* C2 Pb2 Ta3 Ti1 (space group P3m1): DFT (r2SCAN) C33 239.7 GPa, C44 75.60 GPa, ν_VRH 0.290, isotropic aggregate VP 4.332 km s⁻¹, aggregate shear-wave velocity VS 2.354 km s⁻¹, elastic Debye temperature θD 309.3 K
* scheelite LiGdF4: revPBE C33 126 GPa, C44 31.9 GPa, C66 23.7 GPa
* Ba1 In1 Sn1 Zn2 (space group I-4m2): DFT (PBEsol) C33 81.05 GPa, C44 38.10 GPa, direction-averaged ωp 5.104 eV, basal-plane Drude plasma energy ħω_p 5.710 eV, Drude plasma frequency for light polarized along c 3.602 eV, product of resistivity and electron mean free path, averaged over directions 15.89 10⁻¹⁶ Ω m²
* Cl6 In2 La1 Na1 (space group R3): DFT (PBEsol) C33 14.43 GPa, C44 6.12 GPa, ν_VRH 0.362, isotropic aggregate VP 2.588 km s⁻¹, aggregate shear-wave velocity VS 1.203 km s⁻¹, elastic Debye temperature θD 128.7 K
* Al1 B1 O4 Pb1 (space group Pnma): r2SCAN+D4 C33 159 GPa, C44 96.8 GPa, C66 63.1 GPa
* TlSnSe3 (space group P-31m): rVV10 C33 33.66 GPa, C44 2.52 GPa, ν_VRH 0.372
* Au2 Ge2 Ti1 Y1 (space group P3m1): DFT (PBEsol) C33 118.0 GPa, C44 48.78 GPa, maximum local spin moment 0.730 Bohr magnetons, ν_VRH 0.323, isotropic aggregate VP 4.123 km s⁻¹, aggregate shear-wave velocity VS 2.109 km s⁻¹
* Mo4CuGeC2 (space group P-6m2): DFT (PBEsol) C33 292.6 GPa, C44 96.49 GPa, ν_VRH 0.323, isotropic aggregate VP 6.243 km s⁻¹, aggregate shear-wave velocity VS 3.196 km s⁻¹, elastic Debye temperature θD 455.7 K
* Pd5 Zn1 Zr1 (space group P4/mmm): SG4 (remark: doubtful) C33 198.5 GPa
* O4 W1 Zn1 (space group P2/c): SCAN C33 304 GPa, C44 66.8 GPa, C66 22.5 GPa
* As1 In1 Se1 Sn1 (space group P3m1): rev-vdW-DF2 C33 31.02 GPa, C44 17.89 GPa, ν_VRH 0.253
* TiNbN (space group P4/nmm): hybrid DFT (HSE06) C33 399.1 GPa, C44 89.23 GPa, ν_VRH 0.314, isotropic aggregate VP 7.441 km s⁻¹, aggregate shear-wave velocity VS 3.873 km s⁻¹, elastic Debye temperature θD 554.8 K
* Nb1 Pt3 S3 Se5 (space group P3m1): rVV10 C33 36.97 GPa, C44 19.85 GPa, ν_VRH 0.254
* B2 CsCl: rVV10 C33 40.5 GPa, C44 11.1 GPa, C66 11.1 GPa [measured: C44 = 8.04 GPa (CsCl type, single crystal, 298 K, adiabatic)]
* iodargyrite (AgI): DFT-LDA C33 56.9 GPa, C44 6.0 GPa, C66 6.8 GPa [measured: C33 = 35.4 GPa (β, single crystal, 298 K, constant electric field), C44 = 3.7 GPa (wurtzite, 298 K), C66 = 3.99 GPa (wurtzite, 298 K)]
* ordered InP0.25Sb0.75 (space group P3m1): DFT (PBEsol) C33 92.21 GPa, C44 17.84 GPa, ν_VRH 0.303, empirically estimated Vickers hardness 3.178 GPa, isotropic aggregate VP 3.677 km s⁻¹, aggregate shear-wave velocity VS 1.954 km s⁻¹
* cubic perovskite TlMnCl3 (space group Pm-3m): vdW-DF2 C33 53.8 GPa, C44 16.0 GPa, C66 16.0 GPa
* rock-salt EuSe (space group Fm-3m): HSE06+D3 C33 131 GPa, C44 22.9 GPa, C66 22.9 GPa [measured: C44 = 22.8 GPa (cubic, 77 K)]